First-principles data

* Pd3Pt [I4/mmm, #139]: r²SCAN resistivity times mean free path, ρλ (in the basal plane) 4.545 10⁻¹⁶ Ω m², resistivity times mean free path, ρλ (along c) 4.910 10⁻¹⁶ Ω m², energy relative to the Pm-3m structure 5.59 meV/atom
* IrCaP [P-6m2, #187]: r²SCAN resistivity times mean free path, ρλ (in the basal plane) 7.479 10⁻¹⁶ Ω m²
* NiRh3 [P-6m2, #187]: r2SCAN+rVV10 (remark: not the ground state; doubtful) resistivity times mean free path, ρλ (in the basal plane) 4.969 10⁻¹⁶ Ω m², resistivity times mean free path, ρλ (along c) 4.035 10⁻¹⁶ Ω m²
* LaY4Cd [P4/mmm]: GGA-PBEsol resistivity times mean free path, ρλ (in the basal plane) 13.38 10⁻¹⁶ Ω m², resistivity times mean free path, ρλ (along c) 32.98 10⁻¹⁶ Ω m², Poisson's ratio (Hill average) 0.270, longitudinal speed of sound in a polycrystal 3.619 km/s, transverse speed of sound in a polycrystal 2.032 km/s, elastic Debye temperature 217.3 K
* Hf2BSe [R3m, #160], lattice parameters set to Hf2CSe values: GGA-PBEsol resistivity times mean free path, ρλ (in the basal plane) 12.70 10⁻¹⁶ Ω m², resistivity times mean free path, ρλ (along c) 24.69 10⁻¹⁶ Ω m²
* PtRuW2 [P4/mmm, #123]: GGA-PBEsol resistivity times mean free path, ρλ (in the basal plane) 8.403 10⁻¹⁶ Ω m², resistivity times mean free path, ρλ (along c) 9.198 10⁻¹⁶ Ω m², Poisson's ratio (Hill average) 0.268, longitudinal speed of sound in a polycrystal 5.561 km/s, transverse speed of sound in a polycrystal 3.132 km/s, elastic Debye temperature 423.0 K
* Cd3Pd [I4/mmm]: GGA-PBEsol resistivity times mean free path, ρλ (in the basal plane) 9.172 10⁻¹⁶ Ω m², resistivity times mean free path, ρλ (along c) 12.97 10⁻¹⁶ Ω m²
* CaPd2Sn [P4/mmm]: r²SCAN resistivity times mean free path, ρλ (in the basal plane) 17.54 10⁻¹⁶ Ω m², resistivity times mean free path, ρλ (along c) 8.572 10⁻¹⁶ Ω m²